Computed values

Calculations on MgCu5Au7 (Imm2) with r²SCAN yield an interband ε_2 at 3 eV of 7.9 and an interband ε_2 at 5 eV of 4.7.
With r²SCAN, we obtain for RhIr2Zn3Ga3 (P-62m) an interband ε_2 at 3 eV of 11 and an interband ε_2 at 5 eV of 9.4.
Calculations on Y5P4Se (C2/m) with r²SCAN yield an interband ε_2 at 0.5 eV of 1.1, an interband ε_2 at 0.75 eV of 0.34, an interband ε_2 at 1 eV of 0.15, an interband ε_2 at 1.25 eV of 0.14, an interband ε_2 at 1.5 eV of 0.27 and an interband ε_2 at 2 eV of 5.6.
With r²SCAN, we obtain for Ag5Zn4Ga2 (C2/m) an interband ε_2 at 3 eV of 9.3 and an interband ε_2 at 5 eV of 3.1.
With r²SCAN, we obtain for FeNiRh2 (I-4m2) an interband ε_2 at 3 eV of 18 and an interband ε_2 at 5 eV of 6.1.
Calculations on La2Ni4CuP3 (P-4m2) with r²SCAN yield an interband ε_2 at 3 eV of 11 and an interband ε_2 at 5 eV of 8.9.
Calculations on LaZn2Al4 (Cmmm) with r²SCAN yield an interband ε_2 at 0.5 eV of 93, an interband ε_2 at 0.75 eV of 62, an interband ε_2 at 1 eV of 51, an interband ε_2 at 1.25 eV of 49, an interband ε_2 at 1.5 eV of 46 and an interband ε_2 at 2 eV of 30.
With r²SCAN+rVV10, we obtain for SrSn4Se8 (R-3m) an interband ε_2 at 0.5 eV of 7.0, an interband ε_2 at 0.75 eV of 1.5, an interband ε_2 at 1 eV of 0.92, an interband ε_2 at 1.25 eV of 0.36, an interband ε_2 at 1.5 eV of 0.07 and an interband ε_2 at 2 eV of 1.7.
Calculations on LaMg2Ga6 (Immm) with r²SCAN yield an interband ε_2 at 3 eV of 23 and an interband ε_2 at 5 eV of 5.4.
Calculations on Ti2VMo3 (Cmmm) with r²SCAN yield an interband ε_2 at 0.5 eV of 102, an interband ε_2 at 0.75 eV of 41, an interband ε_2 at 1 eV of 25, an interband ε_2 at 1.25 eV of 25, an interband ε_2 at 1.5 eV of 20 and an interband ε_2 at 2 eV of 23.
With r²SCAN, we obtain for TaCo3 (R-3m) an interband ε_2 at 0.5 eV of 49, an interband ε_2 at 0.75 eV of 32, an interband ε_2 at 1 eV of 25, an interband ε_2 at 1.25 eV of 30, an interband ε_2 at 1.5 eV of 31 and an interband ε_2 at 2 eV of 34.
Calculations on LaPdZn2In (Imm2) with r²SCAN yield an interband ε_2 at 0.5 eV of 91, an interband ε_2 at 0.75 eV of 49, an interband ε_2 at 1 eV of 36, an interband ε_2 at 1.25 eV of 25, an interband ε_2 at 1.5 eV of 15 and an interband ε_2 at 2 eV of 12.
With r²SCAN, we obtain for SrCaSi (P-62m) an interband ε_2 at 3 eV of 9.0 and an interband ε_2 at 5 eV of 3.7.
Calculations on Zr3Ni2AuAl3 (P-62m) with r²SCAN yield an interband ε_2 at 3 eV of 14 and an interband ε_2 at 5 eV of 8.6.
With r²SCAN, we obtain for Mn2NbGa (Fm-3m) an interband ε_2 at 0.5 eV of 20, an interband ε_2 at 0.75 eV of 19, an interband ε_2 at 1 eV of 24, an interband ε_2 at 1.25 eV of 24, an interband ε_2 at 1.5 eV of 28 and an interband ε_2 at 2 eV of 19.
With r²SCAN, we obtain for Ca2Pt3ZnGa4 (P-4m2) an interband ε_2 at 3 eV of 6.2 and an interband ε_2 at 5 eV of 6.8.